First-principles data

We ran HSE06 hybrid DFT on Ag₄RuO₅ [P4/mbm] and found that its cell volume (20 atoms) is 276.8 Å³ and its volume per atom is 13.84 Å³.
When WRhCd2 [Fm-3m] is calculated with MACE-MPA-0 (machine-learned potential), the cell volume (Z = 4) is 280.9 Å³.
When Pm₃Nb₂N₆ [I4/mmm] is calculated with r2SCAN meta-GGA, the cell volume (Z = 2) is 318.1 Å³ and the volume per atom is 14.46 Å³.
When CdIn₄Sb₄S [R3m] is calculated with r2SCAN+rVV10, the cell volume (hexagonal axes) is 985.8 Å³ and the number of formula units Z is 3.
When InAl₃As₂Sb₂ [Cm] is calculated with SCAN0, the cell volume is 427.8 Å³ and the number of formula units Z is 2.
When AgRhCu₃ [P2/m] is calculated with r2SCAN meta-GGA, the cell volume (10 atoms) is 132.5 Å³.
When In2GaB6 [R-3m] is calculated with DFT (PBEsol), the cell volume (hexagonal axes, 27 atoms) is 291.5 Å³.
We ran r2SCAN+rVV10 on Bi₂Zn₂Mn₃In₄Te₈ [P3̄m1] and found that its cell volume (Z = 1) is 617.7 Å³.